Formula	Space group	Method	Result
Pu$_{3}$YN$_{4}$	Cmmm, orthorhombic	r2SCAN meta-GGA	formation energy per atom -1.67 eV atom⁻¹
V2Rh2Au	P4/mbm	r2SCAN meta-GGA	plasma energy 2.89 eV; rms Fermi velocity ⟨v_F²⟩^(1/2) 2.50 ×10⁵ m/s; product of resistivity and mean free path 16.4 ×10⁻¹⁶ Ω m²; minimum plasma energy ħω_p 2.25 eV; maximum plasma frequency 3.86 eV; ρ × λ (best axis) 8.91 ×10⁻¹⁶ Ω m²